{"compound": "K3InBi2", "space_group": "Ibam", "method": "r2SCAN+rVV10", "energy above the convex hull [meV atom⁻¹]": 8, "cohesive energy [eV/atom]": 2.23, "theoretical density [g/cm^3]": 4.40, "heat of formation with spin-orbit effects included [eV/atom]": -0.479}